DFT results

- tetragonal MnTl2CsBr5 in I4/mcm, no. 140: r2SCAN+U+rVV10 largest magnetic moment from the spin density integrated over an atomic sphere 4.40 Bohr magnetons
- orthorhombic CuCo3Y4 in Pmm2, no. 25: r²SCAN largest magnetic moment from the spin density integrated over an atomic sphere 1.52 Bohr magnetons
- monoclinic Au2MnCuO6 in C2/c, no. 15: r2SCAN+U largest magnetic moment from the spin density integrated over an atomic sphere 2.76 Bohr magnetons
- tetragonal ZrMg3Sc12 in P4/mmm, no. 123: r²SCAN largest magnetic moment from the spin density integrated over an atomic sphere 0.54 Bohr magnetons
- tetragonal Ir3Rh12Co in P4/mmm, no. 123: r²SCAN largest magnetic moment from the spin density integrated over an atomic sphere 2.19 Bohr magnetons
- MgTi2FeIr2Ga2 in P-4m2: r²SCAN largest magnetic moment from the spin density integrated over an atomic sphere 2.53 Bohr magnetons
- orthorhombic UMgBa2Se5 in Cmc21, no. 36: r2SCAN+rVV10 largest magnetic moment from the spin density integrated over an atomic sphere 1.99 Bohr magnetons, energy of the lowest competing magnetic order relative to the lowest altermagnetic order -8.6 meV per magnetic atom
- UFe2B6 in Immm: r²SCAN largest magnetic moment from the spin density integrated over an atomic sphere 1.81 Bohr magnetons